| Crystal | Space group | Case | Functional | Result |
|---|---|---|---|---|
| TiRh₄Zn₂Ge | P4/mmm | - | PBEsol+DMFT | γ 6.520 mJ/(mol K²) |
| CrCo₃ (0001) | P6₃/mmc | t_film = 7.8 Å | PBEsol+DMFT | γ 32.016 mJ/(mol K²) |
| GdCo₃P₂ | Pmmn | - | r2SCAN | distance to the convex hull 8 meV per atom; E_coh 5.01 eV per atom; Fermi-level density of states 0.49 per eV per atom; γ_band 6.90 mJ/(mol K²); ρ_calc 8.36 g cm⁻³ |
| SrMg₂(PO₄)₂ | P3̄ | - | r2SCAN | constant-volume heat capacity (Cv, 50 K) 44 J/(mol K); constant-volume heat capacity (Cv, 100 K) 96 J/(mol K); constant-volume heat capacity (Cv, 200 K) 169 J/(mol K); constant-volume heat capacity (Cv, 298 K) 214 J/(mol K); constant-volume heat capacity (Cv, 600 K) 282 J/(mol K); constant-volume heat capacity (Cv, 1000 K) 307 J/(mol K) |
| SrLaMgIn | P4mm | - | r2SCAN | distance to the convex hull 75 meV per atom; E_coh 2.80 eV per atom; Fermi-level density of states 0.66 per eV per atom; γ_band 6.20 mJ/(mol K²); ρ_calc 4.57 g cm⁻³ |
| Pd₅In₂Bi | I4/mmm | - | r2SCAN | distance to the convex hull 100 meV per atom; E_coh 3.85 eV per atom; Fermi-level density of states 0.38 per eV per atom; γ_band 7.12 mJ/(mol K²); ρ_calc 11.49 g cm⁻³; formation energy per atom including spin-orbit coupling -0.371 eV per atom |
| Ba₅CaAu₃ | P2/m | - | r2SCAN | distance to the convex hull 14 meV per atom; E_coh 3.07 eV per atom; Fermi-level density of states 0.75 per eV per atom; γ_band 15.93 mJ/(mol K²); ρ_calc 5.22 g cm⁻³; formation energy per atom including spin-orbit coupling -0.563 eV per atom |
| Ti6RhPd | Cmmm | - | r2SCAN | distance to the convex hull 75 meV per atom; E_coh 5.05 eV per atom; Fermi-level density of states 0.84 per eV per atom; γ_band 15.76 mJ/(mol K²); ρ_calc 6.44 g cm⁻³ |
| Y5ScS6 | C2/m | - | r2SCAN | distance to the convex hull 14 meV per atom; E_coh 5.76 eV per atom; Fermi-level density of states 0.46 per eV per atom; γ_band 13.1 mJ/(mol K²); ρ_calc 4.59 g cm⁻³ |
| Ag2Al3 | R-3m | - | r2SCAN | distance to the convex hull 16 meV per atom; E_coh 3.32 eV per atom; Fermi-level density of states 0.27 per eV per atom; γ_band 3.15 mJ/(mol K²); ρ_calc 6.01 g cm⁻³ |
| Ir₆GaAl₅ | Cmmm | - | r2SCAN | distance to the convex hull 5 meV per atom; E_coh 6.23 eV per atom; Fermi-level density of states 0.20 per eV per atom; γ_band 5.6 mJ/(mol K²); ρ_calc 13.94 g cm⁻³; formation energy per atom including spin-orbit coupling -0.906 eV per atom |
| PtCu | Pmmn | - | PBEsol | lowest zone-centre optic mode frequency (negative when imaginary) 95.94 cm-1; mean linear expansion coefficient α at 300 K 10.25 ppm/°C; overall Grueneisen parameter (T = 300 K) 2.266; heat capacity at 300 K under constant pressure 49.80 J/(mol K); 298.15 K entropy 73.22 J/(mol K) |
| Mg₃Pt₃In₂ | P6₃/mcm | - | r2SCAN | distance to the convex hull 121 meV per atom; E_coh 4.00 eV per atom; Fermi-level density of states 0.35 per eV per atom; γ_band 6.56 mJ/(mol K²); ρ_calc 9.81 g cm⁻³; formation energy per atom including spin-orbit coupling -0.590 eV per atom |
| FeOsZn | P4/nmm | - | r2SCAN | distance to the convex hull 122 meV per atom; E_coh 4.66 eV per atom; Fermi-level density of states 0.40 per eV per atom; γ_band 2.82 mJ/(mol K²); ρ_calc 12.83 g cm⁻³; formation energy per atom including spin-orbit coupling 0.089 eV per atom |
| Eu₂Cu₃Ag₆In₈ | R3̄m | - | r²SCAN, harmonic, at constant volume | constant-volume heat capacity at 298 K (r2SCAN, harmonic approximation) 464 J/(mol K) |
| In₂GaSn₃ | Cmmm | - | r2SCAN | distance to the convex hull 154 meV per atom; E_coh 2.75 eV per atom; Fermi-level density of states 0.48 per eV per atom; γ_band 6.84 mJ/(mol K²); ρ_calc 7.09 g cm⁻³; formation energy per atom including spin-orbit coupling 0.157 eV per atom |